{"compound": "Cs2Se3(010) [Cmc21]/Al2O3(100) [C2/m]", "method": "r2SCAN+rVV10", "work of separation [J/m²]": 0.40, "minimum interfacial distance [Å]": 2.76, "interface dipole [eV]": -1.43}
{"compound": "V2BiLaO8", "space_group": "I-4", "method": "r²SCAN", "calculated band gap [eV]": 2.98}